r2SCAN meta-GGA predicts that La2GeO4(CO3) in P-1, #2 has a valence-band Fröhlich constant of 6.70 and a mean longitudinal optical phonon energy of 54 meV. r²SCAN+rVV10 and r²SCAN predicts that InAlP2Se8 in P222, #16 has a valence-band Fröhlich constant of 1.28, a hole polaron stabilization energy of 34 meV, a polaronic hole mass of 1.6 m₀ and a mean longitudinal optical phonon energy of 26 meV. r2SCAN meta-GGA gives La4Si2O7Se3 in I41/amd, #141 a valence-band Fröhlich constant of 2.99, a hole polaron stabilization energy of 119 meV, a polaronic hole mass of 2.2 m₀ and a mean longitudinal optical phonon energy of 38 meV. r2SCAN meta-GGA predicts that SrCaAg2P2 in P-3m1 has a valence-band Fröhlich constant of 0.522, a hole polaron stabilization energy of 13 meV, a polaronic hole mass of 0.19 m₀ and a mean longitudinal optical phonon energy of 25 meV. r²SCAN+rVV10 and r²SCAN predicts that Ga2AlAsTe3 in Cm, #8 has a valence-band Fröhlich constant of 0.389, a hole polaron stabilization energy of 10 meV and a mean longitudinal optical phonon energy of 25 meV. r²SCAN+rVV10 and r²SCAN gives SbS2 in C2/m a valence-band Fröhlich constant of 1.59, a hole polaron stabilization energy of 29 meV, a polaronic hole mass of 0.48 m₀ and a mean longitudinal optical phonon energy of 19 meV. r2SCAN meta-GGA predicts that beta-La2WO6 in P212121 has a valence-band Fröhlich constant of 9.06 and a mean longitudinal optical phonon energy of 61 meV.